DFT results

With r2SCAN, we obtain for cubic Mn1 Ta1 in Pm-3m, cubic an E above hull of 0.0 meV/atom, a cohesion energy of 5.72 eV per atom, a DOS at E_F of 0.22 per eV per atom, a bare linear specific-heat coefficient γ_b of 1.02 mJ/(mol K²), a density ρ of 13.87 g/cm3 and a formation energy with SOC of -0.145 eV per atom.

Calculations on the (010) surface of IrNi5 in Amm2 (3.8 Å film) with PBEsol+DMFT yield a γ of 94.08 mJ/(mol K²).